| Crystal | Space group | Functional | Remark | Result |
|---|---|---|---|---|
| tetragonal Sr2PH | P4/mmm | PET-MAD-S 1.6 (machine-learned potential) | - | volume of the unit cell 99.98 Å³; number of atoms in the cell 4 |
| trigonal Na2SnF6 | P-31m | r2SCAN | - | unit cell volume 121.1 Å³; number of atoms in the cell 9 |
| hexagonal SmNi2Si3 | P6/mmm | PET-OMat-S (machine-learned potential) | - | unit-cell volume 87.06 Å³; number of atoms in the cell 6 |
| K2NaLiZn2Te4 | C222 | r2SCAN | - | cell volume V (20 atoms) 602.2 Å³ |
| LaCo4B4 | P42/n | MACE-MPA-0 (machine-learned potential) | - | unit cell volume 191.4 Å³; number of formula units Z 2 |
| trigonal Sn3Te2Se | P-3m1 | PBEsol | - | unit cell volume 176.4 Å³; number of atoms in the cell 6 |
| triclinic Ba2B10O17 | P-1 | vdW-DF2 | - | unit cell volume (58 atoms) 656.6 Å³ |
| rhombohedral RbPaBi2 | R-3m | r2SCAN+rVV10 | - | cell volume V (hexagonal axes) 469.1 Å³; number of formula units Z 3 |
| rhombohedral FeMn2TiO6 | R3 | PBEsol | - | cell volume V (hexagonal axes, 30 atoms) 295.7 Å³ |
| tetragonal UCuBi2 | P4/nmm | SevenNet-0 (machine-learned potential) | not the ground state | cell volume (Z = 2) 193.5 Å³ |
| orthorhombic LiNb2N4 | Pmm2 | r2SCAN | - | unit cell volume 93.31 Å³; number of formula units Z 1 |
| trigonal K4SeSO6 | P3m1 | PET-MAD-S 1.6 (machine-learned potential) | - | unit-cell volume (12 atoms) 220.2 Å³ |
| Ba5Ga6O14 | Cmc21 | r2SCAN+rVV10 | - | unit cell volume 1598 Å³; number of atoms in the cell 100 |
| tetragonal CdZn3O4 | P-4m2 | r2SCAN | - | unit cell volume 103.1 Å³; number of atoms in the cell 8 |
| monoclinic Ca2ZnNSb | P2_1/m | r2SCAN | - | cell volume V (10 atoms) 219.5 Å³ |
| orthorhombic SrAg2GaGe | Imm2 | HSE06 | - | unit cell volume 221.6 Å³; number of atoms in the cell 10; volume per atom 22.16 Å³ |